Calculated properties

[DFT (r2SCAN)] PbCdUO6(10-11) slab [P312] (remark: may be polar): surface energy per unit area = 0.85 J/m2
[DFT (r2SCAN)] HfTa2N [P4/nmm]: hyperbolic window width = 0.00 eV, absorptive part ε2 of the interband dielectric function averaged from 800 to 2500 nm = 43
[DFT-LDA] Ta3Ge [P42/n]: modulus of rigidity (G) = 84 GPa, Young's modulus = 224 GPa
[DFT (r2SCAN)] TmCoIn5 [P4/mmm]: imaginary part of the interband dielectric function at 0.5 eV = 39, imaginary part of the interband dielectric function at 0.75 eV = 36, imaginary part of the interband dielectric function at 1 eV = 29, imaginary part of the interband dielectric function at 1.25 eV = 27, imaginary part of the interband dielectric function at 1.5 eV = 26, imaginary part of the interband dielectric function at 2 eV = 38